Simulation summary

- GaInAg2Ti2 [P-6m2]: r2SCAN resistivity times mean free path, ρλ (along c) 5.324 10⁻¹⁶ Ω m²
- NbTiP2 [P-3m1]: r2SCAN resistivity times mean free path, ρλ (along c) 8.911 10⁻¹⁶ Ω m²
- Cu5Pt [P4/mmm]: PBEsol resistivity times mean free path, ρλ (along c) 9.526 10⁻¹⁶ Ω m²